DFT results

## Cl6CsTa (P4_2/mcm, No. 132)
DFT-r2SCAN results
volume of the unit cell (Z = 2): 564.0 Å³

## CuNiPdSn (F-43m, No. 216)
DFT-PBEsol results
volume of the unit cell (Z = 4): 226.7 Å³
volume per atom: 14.17 Å³

## F2InO4Re (P-1, No. 2)
r2SCAN+rVV10 results
volume of the unit cell: 240.2 Å³
number of formula units Z: 2

## Gd3ZnC (Pm-3m)
DFT-PBE results
volume of the unit cell (Z = 1): 120.5 Å³
volume per atom: 24.10 Å³

## rock-salt OSr
DFT-r2SCAN results
volume of the unit cell: 138.1 Å³
number of atoms in the cell: 8

## RhCdAuZn3 (I4/mmm)
PET-OMat-S (machine-learned potential) results
volume of the unit cell: 384.6 Å³
number of atoms in the cell: 24

## PbTe2 (Pa-3, No. 205)
DFT-PBEsol results
volume of the unit cell (Z = 4): 442.4 Å³

## CaIrO2S (P4/mmm)
MACE-MPA-0 (machine-learned potential) results
volume of the unit cell: 76.28 Å³
number of atoms in the cell: 5

## ordered MnSe0.5Te0.5 (P3m1, No. 156)
DFT (LDA) results
remark: not the ground state
volume of the unit cell (4 atoms): 107.0 Å³

## AlBa2Ga2In5 (P-4m2, No. 115)
PET-OMAD-S (machine-learned potential) results
volume of the unit cell: 263.2 Å³
number of formula units Z: 1

## NbPt2S6 (C2/m)
r2SCAN+rVV10 results
volume of the unit cell: 361.5 Å³
number of atoms in the cell: 18

## Al4BaSe7 (Pc, No. 7)
B3LYP results
volume of the unit cell: 686.6 Å³
number of atoms in the cell: 24

## FeLa2MgS5Se (P1, No. 1)
DFT-PBEsol results
volume of the unit cell (10 atoms): 201.6 Å³

## InAlSiO4 (P63)
r2SCAN+rVV10 results
volume of the unit cell: 207.8 Å³
number of formula units Z: 2

## InSbPAs (Pmm2)
PET-OMat-S (machine-learned potential) results
remark: doubtful: it relaxed to a cell whose proportions differ from the given one's by over 8%
volume of the unit cell: 98.77 Å³
number of formula units Z: 1

## body-centered cubic Ta
DFT-r2SCAN results
volume of the unit cell: 36.29 Å³
number of atoms in the cell: 2

## BiSbSTe2 (Cm)
PBE+D3(BJ) results
volume of the unit cell (Z = 2): 294.9 Å³

## Al4P3Sb (R3m)
PET-MAD-S 1.6 (machine-learned potential) results
volume of the unit cell (hexagonal axes): 540.8 Å³
number of atoms in the cell: 24
volume per atom: 22.53 Å³

## Sb2Ti (I4/mcm, No. 140)
rev-vdW-DF2 results
volume of the unit cell (12 atoms): 259.1 Å³

## BaCuSi (P2_13, No. 198)
DFT-r2SCAN results
volume of the unit cell (12 atoms): 289.8 Å³

## antiperovskite Cu3NZn
DFT-PBEsol results
volume of the unit cell (5 atoms): 57.99 Å³

## Ga2SiTe (I-42d, No. 122)
r2SCAN+rVV10 results
volume of the unit cell (Z = 4): 407.8 Å³

## CrMo2W (P4/mmm, No. 123)
SevenNet-0 (machine-learned potential) results
volume of the unit cell (4 atoms): 59.90 Å³

## LaPb2Sn (P4/mmm, No. 123)
PBE+D3(BJ) results
volume of the unit cell: 113.9 Å³
number of formula units Z: 1

## Au3Pd4Sn2 (C2/m, No. 12)
DFT-r2SCAN results
volume of the unit cell: 305.2 Å³
number of formula units Z: 2

## O5TiW (Amm2, No. 38)
DFT-PBEsol results
volume of the unit cell: 180.2 Å³
number of atoms in the cell: 14
volume per atom: 12.87 Å³

## Al2AsBi (R3m, No. 160)
DFT-PBEsol results
volume of the unit cell (hexagonal axes): 331.7 Å³
number of atoms in the cell: 12
volume per atom: 27.64 Å³

## FeCo2Rh (I4/mmm)
PET-OMat-S (machine-learned potential) results
volume of the unit cell: 96.50 Å³
number of atoms in the cell: 8

## AlSc3 (Pm-3m, No. 221)
DFT-PBEsol results
volume of the unit cell: 83.69 Å³
number of formula units Z: 1
volume per atom: 20.92 Å³

## La2NiGa (P21/m)
DFT-r2SCAN results
volume of the unit cell: 200.1 Å³
number of formula units Z: 2

## BaO7Rb2Ta2 (I4/mmm, No. 139)
DFT-r2SCAN results
volume of the unit cell: 369.6 Å³
number of formula units Z: 2

## ClCu2I3Zn (Cm, No. 8)
DFT-HSE06 results
volume of the unit cell: 419.3 Å³
number of formula units Z: 2